r2SCAN+DMFT at 600 K with a fixed double counting run on Cr4Ta2SiC4P [Pmma], double counting: fixed, bands: r2scan, kelvin: 600 finished: magnetic ions' share of the states at the poorer edge of the gap by DMFT, taken as 0 if there is no gap or a wide band sets it = 0.00 %